Calculated properties

formula	space group	case	functional	remark	result
cubic In2O3	-	vacancy-zinc pair (V_In–Zn_In)	PBE0	the host may rearrange around Zn_In–v_In(+2); the host may rearrange around Zn_In(+1); the host may rearrange around v_In(+1)	association energy for Zn_In^{•} + V_In^{•} → (Zn_In–V_In)^{••} (energy cost of separating the pair) 1.12 eV
4H-SiC	P63mc	P on C's site next to interstitial C	r²SCAN	-	association energy for P_C^{•} + C_i^{•} → (P_C–C_i)^{••} (energy cost of separating the pair) -0.33 eV; association energy for P_C^{•} + C_i^{×} → (P_C–C_i)^{•} (energy cost of separating the pair) -0.04 eV; association energy for P_C^{•} + C_i′′ → (P_C–C_i)′ (energy cost of separating the pair) 1.00 eV
wurtzite GaN	P63mc	P on N's site next to interstitial F	HSE	F_i can rearrange into a lower defect	association energy for p-type limit, EF = Ev (energy cost of separating the pair) 3.28 eV; association energy for EF = Ev + Eg/2 (energy cost of separating the pair) 0.00 eV; association energy for n-type limit, EF = Ec (energy cost of separating the pair) 0.00 eV; association energy for neutral pair from neutral constituents (energy cost of separating the pair) 0.55 eV
monoclinic HfO2	P21/c	S on O's site next to interstitial Cu	r²SCAN	S_O–Cu_i(+6) may not be converged; a level of S_O–Cu_i may be missing	association energy for S_O^{••••} + Cu_i^{••} → (S_O–Cu_i)^{••••••} (energy cost of separating the pair) -1.35 eV